DFT-r2SCAN run on RhCuIr₂Ba₂B₄ (space group C222, #21) finished: volume of the conventional unit cell = 345.6 Å³, number of atoms in the cell = 20
DFT-PBEsol run on PbTl₂ICl₃ (space group Cm, #8) finished: volume of the conventional unit cell = 523.4 Å³, number of atoms in the cell = 14